Simulation summary

According to DFT (r2SCAN), hexagonal Hf₆FeZn₂ in P6̄2m, #189 has a density of 12.1 g/cm³.